{"compound": "hafnium zirconium nickel sulfide (HfZrNiS4)", "space_group": "#8", "method": "DFT-PBEsol", "remark": "without LO-TO splitting", "ω_max(Γ) [cm-1]": 388}
{"compound": "Ag2KPSe4", "space_group": "#121", "system": "in the unit cell of KAg2PS4", "method": "DFT (r2SCAN)", "remark": "without LO-TO splitting", "ω_max(Γ) [cm-1]": 455}